First-principles data

When the BiScSe3 (10-1) surface (space group P21/m, #11) is calculated with r2SCAN+rVV10, the surface semilocal electron affinity is 4.51 eV and the surface semilocal ionisation energy is 5.67 eV.
When the zinc-blende magnesium selenide (110) surface (space group F-43m, #216) is calculated with r2SCAN+rVV10, the surface semilocal electron affinity is 3.23 eV and the surface semilocal ionisation energy is 6.56 eV.